Computed values

| Crystal | Space group | Case | Method | Remark | Result | experiment |
|---|---|---|---|---|---|---|
| Y3Ru2Cu | P4/mmm | - | DFT-r2SCAN | - | formation energy -0.32 eV/atom | - |
| ordered Sc₀.₅Ga₀.₂₅Al₀.₂₅N | C2/m | - | PET-OMat-S+D3(BJ) (machine-learned potential) | - | lowest optical phonon at the zone centre (negative if imaginary) 149.4 cm⁻¹ | - |
| LaMg | Imma | - | DFT-PBEsol | - | phonon-limited resistivity at 300 K 54.3 μΩ cm | - |
| CaBiNiO(PO₄)₂ | Pnma | - | r2SCAN+U | - | mean Bader basin volume (Ca) 12.6 Å³; mean Bader basin volume (Bi) 17.1 Å³; mean Bader basin volume (Ni) 9.6 Å³; mean Bader basin volume (P) 2.8 Å³; mean Bader basin volume (O) 15.0 Å³ | - |
| Tb₃AcS₆ | P2₁/m | - | r2SCAN+rVV10 | 4f levels left out | calculated band gap 1.45 eV | - |
| Sr2NF | Fd-3m | - | r2SCAN+D3(BJ)-ATM | doubtful | hole mass (harmonic mean over directions) 5.522 m_e | - |
| TaMnCoGa | F4̄3m | at 600 K | DFT-r2SCAN | - | cubic forces at classical thermal displacements percent of harmonic 14; four phonon percent of heat carrying phonons scattering 8; tunnelling percent of conductivity 1 | - |
| ZrTaMo₂ | Imm2 | - | DFT-r2SCAN | - | states at the Fermi level per eV per atom of its element (Zr 4d) 0.56; states at the Fermi level per eV per atom of its element (Ta 5d) 0.69; states at the Fermi level per eV per atom of its element (Mo 4d) 0.70 | - |
| AgScPt2Ga2 | P-3m1 | - | DFT-r2SCAN | - | formation energy -0.78 eV/atom | - |
| Y₂Cu₂B₂CN | P4mm | - | DFT-r2SCAN | - | reflectance (450 nm) 36 %; reflectance (550 nm) 44 %; reflectance (633 nm) 57 %; reflectance (650 nm) 58 % | - |
| LaPt₂CuSi₂ | P3̄m1 | on the lattice of LaPt2PdSi2 | DFT-HSE06 | - | density of states within about 0.2 eV of the Fermi level 0.396 states/eV per atom | - |
| Sc3CoC4 | Immm | - | DFT-r2SCAN | - | states at the Fermi level per eV per atom of its element (Sc 3d) 0.26; states at the Fermi level per eV per atom of its element (Co 3d) 0.61; states at the Fermi level per eV per atom of its element (C 2p) 0.15 | - |
| AgIrF₇ | Pnma | 193Ir Mössbauer spectroscopy | DFT-r2SCAN | - | isomer shift against Ir metal (Ir) -0.23 mm/s | - |
| TiVO₄ | Pmn2₁ | - | r2SCAN+U | - | bulk over shear modulus 2.80; longitudinal sound speed 8.02 km/s; transverse sound speed 3.94 km/s; mean sound speed 4.43 km/s; Debye temperature 588 K; minimum lattice thermal conductivity 1.8 W/(m K) | - |
| Ca₃Pt₃Tl₂Pb | Amm2 | - | DFT-r2SCAN | - | resistivity times mean free path along worst axis 24.0 ×10⁻¹⁶ Ω m² | - |
| Li₂CaZnF₆ | R3 | - | r2SCAN + spin-orbit coupling | - | valence spin splitting 2 meV; conduction spin splitting 0.00 meV | - |
| V₅Ir₄Pd | P4/mmm | - | DFT-r2SCAN | - | resistivity times mean free path along worst axis 15.0 ×10⁻¹⁶ Ω m² | - |
| ordered Hf₀.₈₇₅Ti₀.₁₂₅O₂ | P1̄ | at 300 K | DFT-r2SCAN | - | median free path (heat carriers) 43 nm; median speed (heat carriers) 3.0 km/s; median lifetime (heat carriers) 12 ps | - |
| Mg₃AlSb₂P | C222₁ | - | DFT-HSE06 | - | calculated band gap 1.19 eV | - |
| Ce₂Mo₂C₃ | C2/m | (100) facet, Ce-terminated, with Mo beneath | DFT-r2SCAN | - | work function 3.27 eV | - |
| wurtzite GaAs | - | Ge atom occupying an As lattice site | r2SCAN with HSE06 band edges | - | transition level above valence band (0/-1) 0.04 eV; transition level below conduction band (0/-1) 1.31 eV | GaAs (F-43m): defect level above the valence band = 0.0404 eV (for Ge, acceptor, on As site); GaAs (zincblende, F-43m): defect level above the valence band = 0.0404 eV (for Ge, acceptor, As site) |
| YHfAl | P4/nmm | - | DFT-r2SCAN | - | bulk modulus 71 GPa | - |
| Ta3Nb3Ir2 | Pmm2 | - | DFT-PBEsol | - | lowest optical phonon at the zone centre (negative if imaginary) 94.40 cm⁻¹; electron-phonon coupling constant λ 0.460; electrons' mean free path at 300 K 5.080 nm | - |
| Hf₂(PO₄)₂(SeO₄) | Cc | - | DFT-r2SCAN | - | calculated least direct gap with spin-orbit coupling 4.28 eV | - |